Calculated properties

Ba4Nb2TeO12 (R3m), vacant Te site, in the growth regime where the defect forms most readily by r2SCAN with HSE06 band edges => formation energy with the Fermi level at midgap 3.85 eV
Rb2CuTaSe4 (Fddd), Ba-for-Rb substitution, in the growth regime where the defect forms most readily by r2SCAN+rVV10 with HSE06 band edges (remark: further charges may be stable) => formation energy with the Fermi level at midgap 0.61 eV
Li4SeO5 (C2/c), F-for-O substitution, 8f (0.18, 0.33, 0.66), growth conditions giving the lowest defect formation energy by r2SCAN with HSE06 band edges => formation energy with the Fermi level at midgap 0.96 eV
alpha-trimagnesium dibismuthide (P-3m1), vacant Mg site, at (0, 0, 0) on Wyckoff site 1a, growth optimized to form this defect by r2SCAN+rVV10 with HSE06 band edges => formation energy with the Fermi level at midgap 0.44 eV